## ZnPd₁₅Fe₄ (space group P4/mmm, No. 123)
r²SCAN results
total magnetic moment: 18.01 μB per formula unit

## ZnNi₃ (space group I4/mmm, No. 139)
r²SCAN results
total magnetic moment: 1.55 μB per formula unit